* AlCuMg6 in Amm2, #38: r²SCAN+rVV10 (remark: doubtful) density of states within about 0.2 eV of the Fermi level 0.280 states/eV per atom
* CuHf2P in P21/m, #11: r2SCAN states at Fermi level with spin-orbit coupling 0.51 per eV per atom, cohesive energy with spin-orbit coupling 5.70 eV/atom